With r²SCAN, we obtain for RbNaS (P-6m2) a cell volume V of 89.47 Å³, a number of atoms in the cell of 3 and a volume per atom of 29.82 Å³.
Calculations on ScAgS2 (C2) with r²SCAN yield a cell volume V of 158.6 Å³, a number of atoms in the cell of 8 and a volume per atom of 19.83 Å³.
With r²SCAN, we obtain for CuSiO3·H2O (R-3) a cell volume V (hexagonal axes) of 1428 Å³ and a number of formula units Z of 18.
Calculations on Pd3Bi (Pmmn) with PBEsol yield a cell volume V of 134.8 Å³, a number of formula units Z of 2 and a volume per atom of 16.85 Å³.